DFT results

| crystal | symmetry | functional | volume of the unit cell (Z = 1) [Å³] | volume per atom [Å³] |
|---|---|---|---|---|
| tetragonal La1 O4 Ta1 | P-4m2 | PBEsol | 73.79 | 12.30 |